Simulation summary

| crystal | symmetry | system | functional | remark | result |
|---|---|---|---|---|---|
| film of P6$_3$/mmc Hf (10$\bar{1}$1) on Ibam V$_6$Si$_5$ (010) | - | - | r2SCAN+rVV10 | - | W$_{sep}$ 4.48 J/m^2; minimum atom–atom distance between film and substrate 2.61 Å; CPD -0.63 eV |
| Li9Mg3(PO4)4F3 | P63 | - | r2SCAN shifted to the HSE06 gap | - | n$_∞$ 1.55; electronic dielectric constant 2.40; refractive index at 589 nm 1.56; optical anisotropy Δn in the long-wavelength limit 0.003; refractive-index anisotropy at 589 nm 0.003; ν$_d$ 89 |
| HfNb$_4$ | #69 | - | SOGGA | - | theoretical energy band gap 0.00 eV |
| MgCu2-type ScFe$_2$ | - | (100) face | r²SCAN | - | surface energy σ 2.01 J/m^2 |
| Sc$_2$TiN$_3$ | #139 | - | r²SCAN | - | Sc-3d N(E$_F$) per eV per Sc atom 0.20; Ti-3d N(E$_F$) per eV per Ti atom 0.71; N-2p N(E$_F$) per eV per N atom 0.070 |
| BiIn$_3$Te$_6$ | #11 | indium interstitial | HSE | - | ε(+/0) − E$_v$ 0.24 eV; E$_c$ − ε(+/0) 0.00 eV |
| GaAl$_2$B$_2$N$_5$ | #160 | - | PET-OMat-S (machine-learned potential) | - | VRH shear modulus G 112.0 GPa; isotropic Young's modulus in the Voigt–Reuss–Hill (VRH) scheme 287.4 GPa; elastic stiffness coefficient c$_{11}$ 339.7 GPa; elastic stiffness coefficient c$_{12}$ 185.6 GPa; elastic stiffness coefficient c$_{13}$ 93.48 GPa; elastic stiffness coefficient c$_{33}$ 584.1 GPa |
| IrCu$_8$ | #139 | - | r²SCAN | - | unscreened Drude ħω_p 5.58 eV; smallest eigenvalue of the unscreened plasma frequency tensor 5.36 eV; plasmonic FOM (−Re ε/Im ε) at 633 nm 0.53; opaque-surface solar absorptance α$_{sol}$ 33 %; visible light transmittance of a 10 nm film 23 %; spectral extent of optical hyperbolicity 0.00 eV |
| Mo$_2$CoNi | #25 | - | r²SCAN | - | Mo 4d orbital occupancy per atom 5.3; molybdenum 4d band centre (filled states only, Fermi level at zero) -2.77 eV; Co 3d orbital occupancy per atom 7.7; cobalt 3d band centre (filled states only, Fermi level at zero) -2.35 eV; Ni 3d orbital occupancy per atom 8.7; nickel 3d band centre (filled states only, Fermi level at zero) -2.34 eV |
| Pd$_2$In | #62 | for T = 300 K | r²SCAN | metallic, and in good metals electrons carry most of the heat; the lattice part leaves out scattering by electrons, so may be too high | Wiedemann–Franz estimate of κ$_e$ at T = 300 K 68 W m⁻¹ K⁻¹; κ$_L$ 1.9 W m⁻¹ K⁻¹; isotopically pure κ$_{ph}$ 2.0 W m⁻¹ K⁻¹; phonon thermal conductivity κ$_{ph}$ in grains of size 100 nm 1.7 W m⁻¹ K⁻¹; lattice component of thermal diffusivity 0.80 mm²/s; constant-volume heat capacity 2.43 MJ/(m³ K); anharmonic phonon linewidth as a percentage of phonon frequency (weighted by heat capacity) 3.2 |
| Pt2AuZn | R-3m | - | r²SCAN | - | NN Pt–Zn separation 2.60 Å; distance between nearest gold atoms 2.82 Å |
| EuZrP$_2$ | #166 | - | r²SCAN | - | NN Zr–P separation 2.69 Å; NN Eu–P separation 2.90 Å |